Q: What does r²SCAN give for TaVGe [Pnma]?
A: The per-atom electron population of the occupied Ge(4p) states is 3.1 and the band center ε_4p − EF of occupied Ge states is -4.10 eV.

Q: What does r2SCAN+rVV10 give for C26H26Br2CuN6O2S2 [P-1, No. 2]?
A: The per-atom electron population of the occupied Br(4p) states is 5.7 and the Br 4p-band center vs. VBM (occupied states) is -1.22 eV.